Simulation summary

Q: What does DFT-r2SCAN give for Gd3CuAl3Ge2 (P-62m)?
A: The principal component of the electric field gradient at the germanium site is -11.2 ×10²¹ V/m², the η_Q(Ge) is 0.01, the Ge quadrupolar coupling magnitude is 52.9 MHz and the position of the highest-frequency peak in the germanium NQR spectrum is 8.81 MHz.

Q: What does DFT-HSE06 give for RaGeS3 (P2_1/c)?
A: The HSE06 conduction-band complexity factor is 4.1, the HSE06 conduction-band effective mass in the light-mass direction is 0.45 m0, the HSE06 electron effective mass along the heaviest direction is 2.27 m0, the smallest HSE06 direct gap between the first and second conduction bands near the band edge is 0.10 eV, the assured HSE06 conduction-band complexity factor is 4.1 and the assured electron DOS mass m_de calculated with the HSE06 hybrid functional is 2.46 m0.

Task: estimate the r²SCAN+SOC result for electrons in AgZn2F5 (Cmcm).
Answer: absolute Seebeck coefficient S(T = 300 K) at doping level N = 1e+18 cm⁻³ -396 μV K⁻¹, absolute Seebeck coefficient S(T = 300 K) at doping level N = 1e+19 cm⁻³ -206 μV K⁻¹ and absolute Seebeck coefficient S(T = 300 K) at doping level N = 1e+20 cm⁻³ -64 μV K⁻¹

Q: What does r²SCAN+rVV10 give for Ti2VTe4 (C2/m)?
A: The volume dependence of the magnetic moment, ∂ln m/∂ln V is 0.90 and the hydrostatic bulk modulus is 56.7 GPa.

Q: What does DFT-r2SCAN give for a (100) slab of Ca2AuZn (Amm2) (CaZn-terminated, with CaAu beneath)?
A: The work function is 3.0 eV.

Q: What does r²SCAN+rVV10 give for Ag2Cl6F (C2/c)?
A: The N_4d(E_F) of Ag in states/(eV·Ag atom) is 0.63, the N_3p(E_F) of Cl in states/(eV·Cl atom) is 0.51 and the N_2p(E_F) of F in states/(eV·F atom) is 0.086.

Task: estimate the vdW-DF3-opt2 result for gamma-copper(I) iodide.
Answer: elastic stiffness coefficient c33 54.6 GPa, elastic stiffness coefficient c44 20.9 GPa and elastic stiffness coefficient c66 20.9 GPa
As measured, CuI (F-43m) has a C44 of 18.2 GPa (sphalerite).

Task: estimate the DFT-r2SCAN result for Ba3Pt3Zn2 (Cmcm).
Answer: N_5d(E_F) of Ba in states/(eV·Ba atom) 0.53, N_5d(E_F) of Pt in states/(eV·Pt atom) 0.18 and N_3d(E_F) of Zn in states/(eV·Zn atom) 0.008

Q: What does DFT-r2SCAN give for a (10-17) slab of Ti5C4O (R-3m)?
A: The work function is 3.8 eV.

Q: What does DFT-r2SCAN give for Y3Ni2Rh2Si4 (Immm)?
A: The principal component of the electric field gradient at the nickel site is 4.32 ×10²¹ V/m², the η_Q(Ni) is 0.92, the Ni quadrupolar coupling magnitude is 16.9 MHz, the position of the highest-frequency peak in the nickel NQR spectrum is 9.58 MHz, the principal component of the electric field gradient at the rhodium site is 4.77 ×10²¹ V/m² and the η_Q(Rh) is 0.06.

Task: estimate the r²SCAN+rVV10 result for CdInAlTeSe3 (P1).
Answer: volume per atom 29 Å^3/atom

Q: What does DFT-r2SCAN give for Sr3PdAg2 (Pnma)?
A: The electronic density of states at the Fermi level N(E_F) is 0.48 per eV per atom.